Computed values

Q: What does r2SCAN give for Zn$_2$P$_2$S$_6$ (zinc hexathiohypodiphosphate) (#2)?
A: The volume of the conventional unit cell (Z = 1) is 221.4 Å³.

Task: estimate the LDA result for La$_2$YScO$_6$ (#8).
Answer: unit cell volume 272.3 Å³, number of atoms in the cell 20 and volume per atom 13.62 Å³

Q: What does PBEsol+D3 give for Cs$_2$BaCdAs$_2$ (#115)?
A: The unit-cell volume is 214.4 Å³ and the number of formula units Z is 1.

Task: estimate the r2SCAN result for In4NP2Bi (P3m1).
Answer: volume of the conventional unit cell 205.2 Å³, number of formula units Z 1 and volume per atom 25.65 Å³